{"formula": "Na2TlPTe4", "sg": "I-42m", "xc": "LDA", "remark": "doubtful: it relaxed to a cell whose proportions differ from the given one's by over 8%", "cell volume V [Å³]": 494.1, "number of atoms in the cell": 16, "volume per atom [Å³]": 30.88}
{"formula": "wurtzite ZnTe", "sg": "P63mc", "xc": "PBE", "unit-cell volume [Å³]": 118.3, "number of atoms in the cell": 4}